hexagonal Y6CoSb2 (space group P-62m) | PBEsol | unit cell volume (9 atoms): 231.1 Å³ | volume per atom: 25.68 Å³
B20 ruthenium monosilicide | PBEsol | unit cell volume (8 atoms): 103.5 Å³ | volume per atom: 12.94 Å³
monoclinic Y4Al6O15 (space group C2/c) | r2SCAN | unit cell volume (100 atoms): 1229 Å³ | volume per atom: 12.29 Å³
monoclinic Li2Fe4OF8 (space group Cc) | PBE+U | unit cell volume (Z = 4): 711.6 Å³ | volume per atom: 11.86 Å³
tetragonal Hf3Zr3Ru4Ir2 (space group P4/mmm) | r²SCAN+rVV10 | volume of the conventional unit cell: 205.1 Å³ | number of formula units Z: 1
L12 AgCu3 | EAM (force field) | unit cell volume (4 atoms): 54.16 Å³ | volume per atom: 13.54 Å³
rhombohedral LiCa3YMg3S8 (space group R-3m) | r2SCAN | unit cell volume (hexagonal axes): 972.5 Å³ | number of atoms in the cell: 48
Ba2Pt2In (space group C2/c) | r2SCAN | volume of the conventional unit cell (20 atoms): 552.6 Å³